Crystal, Space group, System, Method, Remark, Result
C12H17BrO2, No. 2, -, r²SCAN+rVV10, -, E_hull 139 meV atom⁻¹; E_coh 4.57 eV per atom; mass per unit volume 1.64 g/cm^3
InxGa1−xSe (x = 0.25), No. 194, random mixed crystal, hybrid DFT (HSE06), -, M-point conduction band edge relative to the VBM 1.81 eV
MgPd3Sn, No. 15, -, DFT (r2SCAN), -, DOS at the Fermi level 0.31 per eV per atom
Hf0.9Si0.1O1.71N0.19 on GaN, -, -, r²SCAN with hybrid band edges, a learned potential made the glass, valence band offset (hole barrier) 0.478 eV